Simulation summary

At the r2SCAN+rVV10 level, GaZr₂Te₄ in P2/m, monoclinic shows an imaginary part of the interband dielectric function at 0.5 eV of 2.0, an imaginary part of the interband dielectric function at 0.75 eV of 4.0, an imaginary part of the interband dielectric function at 1 eV of 11, an imaginary part of the interband dielectric function at 1.25 eV of 15, an imaginary part of the interband dielectric function at 1.5 eV of 14 and an imaginary part of the interband dielectric function at 2 eV of 6.4.
According to r2SCAN+rVV10, Au3TiTe4 in P-43m has an imaginary part of the interband dielectric function at 0.5 eV of 15, an imaginary part of the interband dielectric function at 0.75 eV of 4.6, an imaginary part of the interband dielectric function at 1 eV of 3.0, an imaginary part of the interband dielectric function at 1.25 eV of 1.2, an imaginary part of the interband dielectric function at 1.5 eV of 3.2 and an imaginary part of the interband dielectric function at 2 eV of 16.
At the r2SCAN meta-GGA level, Sc₄AsTeSe₂ in P2/m, monoclinic shows an imaginary part of the interband dielectric function at 3 eV of 6.0 and an imaginary part of the interband dielectric function at 5 eV of 8.7.
At the r2SCAN meta-GGA level, ScRh₂Cu in P4/mmm, tetragonal shows an imaginary part of the interband dielectric function at 3 eV of 21 and an imaginary part of the interband dielectric function at 5 eV of 9.0.
At the r2SCAN meta-GGA level, Ti₂Pd₂Zn₃ in C2/m, monoclinic shows an imaginary part of the interband dielectric function at 0.5 eV of 41, an imaginary part of the interband dielectric function at 0.75 eV of 44, an imaginary part of the interband dielectric function at 1 eV of 36, an imaginary part of the interband dielectric function at 1.25 eV of 34, an imaginary part of the interband dielectric function at 1.5 eV of 33 and an imaginary part of the interband dielectric function at 2 eV of 22.
According to r2SCAN meta-GGA, BaRhIrGa₂ in I4̄m2, tetragonal has an imaginary part of the interband dielectric function at 0.5 eV of 37, an imaginary part of the interband dielectric function at 0.75 eV of 40, an imaginary part of the interband dielectric function at 1 eV of 38, an imaginary part of the interband dielectric function at 1.25 eV of 32, an imaginary part of the interband dielectric function at 1.5 eV of 26 and an imaginary part of the interband dielectric function at 2 eV of 19.
At the r2SCAN meta-GGA level, ScNi₂Sb₂ in P4/nmm, tetragonal shows an imaginary part of the interband dielectric function at 0.5 eV of 42, an imaginary part of the interband dielectric function at 0.75 eV of 25, an imaginary part of the interband dielectric function at 1 eV of 29, an imaginary part of the interband dielectric function at 1.25 eV of 28, an imaginary part of the interband dielectric function at 1.5 eV of 28 and an imaginary part of the interband dielectric function at 2 eV of 17.
According to r2SCAN meta-GGA, V2CrCo3Ga2 in Pn-3m has an imaginary part of the interband dielectric function at 0.5 eV of 49, an imaginary part of the interband dielectric function at 0.75 eV of 22, an imaginary part of the interband dielectric function at 1 eV of 16, an imaginary part of the interband dielectric function at 1.25 eV of 17, an imaginary part of the interband dielectric function at 1.5 eV of 20 and an imaginary part of the interband dielectric function at 2 eV of 31.
According to r2SCAN meta-GGA, TiTaMn2 in Fm-3m has an imaginary part of the interband dielectric function at 0.5 eV of 29, an imaginary part of the interband dielectric function at 0.75 eV of 26, an imaginary part of the interband dielectric function at 1 eV of 10, an imaginary part of the interband dielectric function at 1.25 eV of 12, an imaginary part of the interband dielectric function at 1.5 eV of 17 and an imaginary part of the interband dielectric function at 2 eV of 25.
At the r2SCAN meta-GGA level, YScPd₆ in P4/mmm, tetragonal shows an imaginary part of the interband dielectric function at 0.5 eV of 5.5, an imaginary part of the interband dielectric function at 0.75 eV of 3.3, an imaginary part of the interband dielectric function at 1 eV of 16, an imaginary part of the interband dielectric function at 1.25 eV of 5.9, an imaginary part of the interband dielectric function at 1.5 eV of 7.8 and an imaginary part of the interband dielectric function at 2 eV of 18.
At the r2SCAN meta-GGA level, perovskite-type DyRh₃B shows an imaginary part of the interband dielectric function at 3 eV of 14 and an imaginary part of the interband dielectric function at 5 eV of 11.
According to r2SCAN meta-GGA, Y3Al5 in Cmcm has an imaginary part of the interband dielectric function at 3 eV of 13 and an imaginary part of the interband dielectric function at 5 eV of 8.8.